* K2CuSb (space group Cmcm): r2SCAN volume of the conventional unit cell (Z = 4) 519.4 Å³, volume per atom 32.46 Å³
* TaCuZn2 (space group P4mm): r2SCAN+SOC volume of the conventional unit cell (4 atoms) 56.80 Å³
* Ti2MnIr2CuGa2 (space group P-4m2): PBEsol volume of the conventional unit cell 107.4 Å³, number of formula units Z 1
* Cs2K2ZrSe4 (space group C222): PBEsol volume of the conventional unit cell (18 atoms) 864.3 Å³
* Ba3Pd2Bi2S (space group Cmcm): r2SCAN volume of the conventional unit cell (Z = 4) 1018 Å³
* Cd2Zn3S5 (space group Imm2): PBEsol volume of the conventional unit cell 424.7 Å³, number of formula units Z 2
* Sr2ScBiO6 (space group P2_1/c): PBEsol volume of the conventional unit cell 273.5 Å³, number of formula units Z 2
* SrCaPd2In (space group Cc): LDA volume of the conventional unit cell 454.1 Å³, number of atoms in the cell 20